Simulation summary

r²SCAN gives CaMgSiO4 [Pnma] a cell volume (Z = 4) of 316.7 Å³. rev-vdW-DF2 gives Ge4CSi3 [No. 156] a cell volume (8 atoms) of 156.2 Å³ and a volume per atom of 19.53 Å³. GFN1-xTB (tight binding) predicts that SnSiGe2 [No. 186] has a cell volume of 205.9 Å³ and a number of formula units Z of 2. r2SCAN+rVV10 predicts that CdZnCl4 [No. 31] has a cell volume of 285.4 Å³ and a number of atoms in the cell of 12. GGA-PBEsol predicts that Li2HgSiSTe3 [No. 8] has a cell volume of 432.0 Å³ and a number of formula units Z of 2. GGA-PBEsol predicts that VFe [No. 221] has a cell volume (Z = 1) of 23.14 Å³. HSE predicts that Ba3GeO [No. 176] has a cell volume of 312.3 Å³, a number of atoms in the cell of 10 and a volume per atom of 31.23 Å³. PET-OMat-S (machine-learned potential) gives Mn2OTe [No. 25] (remark: doubtful: it relaxed to a cell whose proportions differ from the given one's by over 8%) a cell volume of 84.53 Å³ and a number of formula units Z of 1.